Simulation summary

## sodium pentasulfide [Pnma]
r2SCAN+rVV10 results
unit-cell volume: 628.3 Å³
number of atoms in the cell: 28

## Ag<sub>2</sub>NaSbTe<sub>4</sub> [I-42m]
LDA results
unit-cell volume: 538.0 Å³
number of formula units Z: 2

## Au<sub>4</sub>NiSc<sub>5</sub> [P4/mmm]
r2SCAN results
unit-cell volume (10 atoms): 186.4 Å³

## zinc-blende beryllium selenide [F-43m]
WC results
unit-cell volume: 136.1 Å³
number of formula units Z: 4

## Zn<sub>2</sub>SiGeP<sub>4</sub> [I-4]
PET-OMat-S (machine-learned potential) results
unit-cell volume (16 atoms): 318.2 Å³

## Ge<sub>2</sub>SeS [R3m]
r2SCAN+rVV10 results
unit-cell volume (hexagonal axes): 269.4 Å³
number of formula units Z: 3

## GaB<sub>3</sub>N<sub>2</sub>P<sub>2</sub> [P3m1]
LDA results
unit-cell volume (Z = 1): 79.70 Å³
volume per atom: 9.962 Å³

## YScAlN3 [P3m1]
LDA results
unit-cell volume: 65.73 Å³
number of atoms in the cell: 6
volume per atom: 10.95 Å³

## Gd3Ni2 [C2/m]
r2SCAN results
unit-cell volume: 461.0 Å³
number of formula units Z: 4

## PbAgCa<sub>2</sub> [Amm2]
PBEsol results
unit-cell volume (Z = 2): 219.6 Å³

## SnTl<sub>2</sub>I<sub>6</sub> [Fm-3m]
SevenNet-l3i5 (machine-learned potential) results
unit-cell volume (Z = 4): 1575 Å³
volume per atom: 43.75 Å³

## Mg3Hg5S8 [R3m]
HSE06 results
unit-cell volume (hexagonal axes): 1187 Å³
number of formula units Z: 3
volume per atom: 24.74 Å³